First-principles data

According to r2SCAN+rVV10 and r2SCAN, In7AlAs8 in F-43m has an isotropic average of the electronic dielectric tensor of 11.97.